First-principles data

## Rb2K2Hg2O (C2/m)
r2SCAN results
wavelength of the dip in R(λ): 390 nm
reflectance at the local minimum of the reflection spectrum: 12 %

## trigonal Mg3Sb2, V_Sb
r2SCAN+rVV10 with HSE06 band edges results
remark: further charges may be stable
(+/0) defect level above the top of the valence band: 0.62 eV
(+/0) defect level below the bottom of the conduction band: 0.00 eV

## Ag2CuF4 (Cmmm)
r2SCAN results
DOS effective mass m_d* of the conduction band: 4.7 m_0
electron effective density of states (Nc) at room temperature: 2.5e+20 per cm³
splitting between the lowest CB and the next like-spin CB: 0.34 eV
hole effective mass: 7.7 m_0
effective hole mass for density of states calculations: 11 m_0
effective density of states in the valence band at room temperature: 9.6e+20 per cm³

## RhIr2Ga4 (I4/mmm)
r2SCAN results
ε_1 at 633 nm: 1.9
imaginary permittivity ε″ at 633 nm: 18

## melt-quenched amorphous 51.8Ta2O5·23.7Y2O3·12.3HfO2·12.3ZrO2
r2SCAN results
remark: a learned potential made the glass
static dielectric constant: 21.779

## Nb3N (Pnma)
r2SCAN results
net magnetization: 0.00 μ_B/atom

## YCo4B (P6/mmm)
r2SCAN results
axial strain ε_a (%) at a volume strain of 1%: 0.37
per cent change in c-axis length for a unit-cell volume change of 1 per cent: 0.26

## orthorhombic Ag2SO4
r2SCAN results
m_e* along c: 0.41 m_0
electron effective mass along [010]: 0.50 m_0
m_e*[100]: 0.56 m_0

## PdAuSi (F-43m)
r2SCAN results
Pd 4d PDOS at E_F (states/eV/Pd atom): 0.33
Au 5d PDOS at E_F (states/eV/Au atom): 0.15
Si 3p PDOS at E_F (states/eV/Si atom): 0.50

## Al7BN8 (Cm), V_N, 2a (0.42, 0, 0.67)
DD-RSH-CAM results
ZPL position for electron capture by a center of charge +2: 4.27 eV
Franck–Condon shift for electron capture at charge +2: 1.14 eV
⟨ħω⟩ (e⁻ capture, initial q = +2): 67 meV
HR factor S, lower limit (e⁻ capture, charge state +2): 16.9
classical ΔE_b for nonradiative electron capture at charge +2: 2.14 eV
PL band maximum ħω_max for radiative capture of a CBM electron in charge state +2: 3.13 eV

## MgZnHfO4 (Imma)
DD-RSH-CAM results
calculated widest gap in the density of states around E_F: 6.725 eV
calculated HOMO-LUMO gap: 6.725 eV

## Na3Mg2PaTe6 (C2/m)
r2SCAN+rVV10 results
EFG V_zz (Mg): -0.085 ×10²¹ V/m²
asymmetry parameter of the electric field gradient at Mg: 0.55
Mg NQCC (absolute value): 0.411 MHz
Mg NQR frequency ν_NQR (highest line): 0.117 MHz
EFG V_zz (Pa): -0.58 ×10²¹ V/m²
asymmetry parameter of the electric field gradient at Pa: 0.80